Calculated properties

At the r²SCAN + SOC level, positive charge carriers (holes) in Cu3 P1 S1 Se3 (Cm) (remark: The undoped crystal's own electrons and holes change the coefficient by 10 μV/K or more up to 10¹⁹ per cm³ at 600 K and up to 10²⁰ at 900 K, and the second set's often at heavier doping and lower temperature too. Those values, of which some even have their sign reversed, hang on the gap, and on giving electrons and holes the same relaxation time. r2SCAN usually makes a gap too narrow. HSE06 gives these bands a gap of 1.10 eV) shows a thermoelectric power at 300 K and a carrier density of 1e+18 cm⁻³ of 516 μV K⁻¹, a thermoelectric power at 300 K and a carrier density of 1e+19 cm⁻³ of 326 μV K⁻¹, a thermoelectric power at 300 K and a carrier density of 1e+20 cm⁻³ of 171 μV K⁻¹ and a thermoelectric power at 300 K and a carrier density of 1e+21 cm⁻³ of 78 μV K⁻¹. According to HSE06 + SOC, positive charge carriers (holes) in K4 P2 Pd1 S8 (P-1) has a thermoelectric power at 300 K and a carrier density of 1e+18 cm⁻³ of 671 μV K⁻¹, a thermoelectric power at 300 K and a carrier density of 1e+19 cm⁻³ of 473 μV K⁻¹, a thermoelectric power at 300 K and a carrier density of 1e+20 cm⁻³ of 276 μV K⁻¹ and a thermoelectric power at 300 K and a carrier density of 1e+21 cm⁻³ of 98 μV K⁻¹. According to r²SCAN + SOC, n-type conduction in F7 Nb1 Sn1 (P2_1/m) (remark: The electrons are so heavy that they may hop rather than move in bands, which the calculation assumes) has a thermoelectric power at 300 K and a carrier density of 1e+18 cm⁻³ of -755 μV K⁻¹, a thermoelectric power at 300 K and a carrier density of 1e+19 cm⁻³ of -557 μV K⁻¹, a thermoelectric power at 300 K and a carrier density of 1e+20 cm⁻³ of -360 μV K⁻¹ and a thermoelectric power at 300 K and a carrier density of 1e+21 cm⁻³ of -174 μV K⁻¹. According to r²SCAN + SOC, n-type conduction in Bi2 In4 S9 (P2_1/m) has a thermoelectric power at 300 K and a carrier density of 1e+18 cm⁻³ of -556 μV K⁻¹, a thermoelectric power at 300 K and a carrier density of 1e+19 cm⁻³ of -359 μV K⁻¹ and a thermoelectric power at 300 K and a carrier density of 1e+20 cm⁻³ of -169 μV K⁻¹. According to r²SCAN + SOC, positive charge carriers (holes) in Al1 Ga1 Se4 Zn1 (I-4) has a thermoelectric power at 300 K and a carrier density of 1e+18 cm⁻³ of 543 μV K⁻¹, a thermoelectric power at 300 K and a carrier density of 1e+19 cm⁻³ of 351 μV K⁻¹, a thermoelectric power at 300 K and a carrier density of 1e+20 cm⁻³ of 189 μV K⁻¹ and a thermoelectric power at 300 K and a carrier density of 1e+21 cm⁻³ of 77 μV K⁻¹. At the HSE06 + SOC level, positive charge carriers (holes) in As1 Ge2 S2 (C2/m) shows a thermoelectric power at 300 K and a carrier density of 1e+18 cm⁻³ of 5 μV K⁻¹, a thermoelectric power at 300 K and a carrier density of 1e+19 cm⁻³ of 5 μV K⁻¹, a thermoelectric power at 300 K and a carrier density of 1e+20 cm⁻³ of 5 μV K⁻¹ and a thermoelectric power at 300 K and a carrier density of 1e+21 cm⁻³ of 2 μV K⁻¹. According to r²SCAN + SOC, positive charge carriers (holes) in C14H8Ag2N8 (P-1) has a thermoelectric power at 300 K and a carrier density of 1e+18 cm⁻³ of 702 μV K⁻¹, a thermoelectric power at 300 K and a carrier density of 1e+19 cm⁻³ of 504 μV K⁻¹, a thermoelectric power at 300 K and a carrier density of 1e+20 cm⁻³ of 307 μV K⁻¹ and a thermoelectric power at 300 K and a carrier density of 1e+21 cm⁻³ of 119 μV K⁻¹. At the r²SCAN + SOC level, holes in BaPdAs2 (Cmcm) (remark: The undoped crystal's own electrons and holes change the coefficient by 10 μV/K or more up to 10²¹ per cm³ at 300 K, up to 10²¹ at 600 K and up to 10²¹ at 900 K, and the second set's often at heavier doping and lower temperature too. Those values, of which some even have their sign reversed, hang on the overlap, and on giving electrons and holes the same relaxation time. r2SCAN can close a real gap) shows a thermoelectric power at 300 K and a carrier density of 1e+21 cm⁻³ of 2 μV K⁻¹. At the HSE06 + SOC level, holes in AgRhS2 (R-3m) shows a thermoelectric power at 300 K and a carrier density of 1e+18 cm⁻³ of 700 μV K⁻¹, a thermoelectric power at 300 K and a carrier density of 1e+19 cm⁻³ of 502 μV K⁻¹, a thermoelectric power at 300 K and a carrier density of 1e+20 cm⁻³ of 303 μV K⁻¹ and a thermoelectric power at 300 K and a carrier density of 1e+21 cm⁻³ of 107 μV K⁻¹. According to hybrid DFT (HSE06), n-type conduction in C1 Rh3 Sm1 (Pm-3m) has a thermoelectric power at 300 K and a carrier density of 1e+18 cm⁻³ of -6 μV K⁻¹, a thermoelectric power at 300 K and a carrier density of 1e+19 cm⁻³ of -6 μV K⁻¹, a thermoelectric power at 300 K and a carrier density of 1e+20 cm⁻³ of -6 μV K⁻¹ and a thermoelectric power at 300 K and a carrier density of 1e+21 cm⁻³ of -7 μV K⁻¹. According to r²SCAN + SOC, positive charge carriers (holes) in Ag3 Sb1 Se4 (I-42m) (remark: The undoped crystal's own electrons and holes change the coefficient by 10 μV/K or more up to 10¹⁹ per cm³ at 300 K, up to 10²⁰ at 600 K and up to 10²⁰ at 900 K, and the second set's often at heavier doping and lower temperature too. Those values, of which some even have their sign reversed, hang on the gap, and on giving electrons and holes the same relaxation time. r2SCAN can close a real gap. HSE06 gives these bands a gap of 0.45 eV) has a thermoelectric power at 300 K and a carrier density of 1e+18 cm⁻³ of -40 μV K⁻¹, a thermoelectric power at 300 K and a carrier density of 1e+19 cm⁻³ of 162 μV K⁻¹, a thermoelectric power at 300 K and a carrier density of 1e+20 cm⁻³ of 170 μV K⁻¹ and a thermoelectric power at 300 K and a carrier density of 1e+21 cm⁻³ of 69 μV K⁻¹. At the HSE06 + SOC level, electrons in tetragonal CsAuCl3 perovskite (I4/mmm) shows a thermoelectric power at 300 K and a carrier density of 1e+18 cm⁻³ of -530 μV K⁻¹, a thermoelectric power at 300 K and a carrier density of 1e+19 cm⁻³ of -332 μV K⁻¹, a thermoelectric power at 300 K and a carrier density of 1e+20 cm⁻³ of -138 μV K⁻¹ and a thermoelectric power at 300 K and a carrier density of 1e+21 cm⁻³ of -19 μV K⁻¹.